Calculated properties

compound & space group & theory & longitudinal elastic modulus (AMSET input) [GPa] \\
\hline
Cd$_{3}$Te$_{2}$S & P3m1 & strained cells' stresses (r2SCAN+rVV10) & 66 \\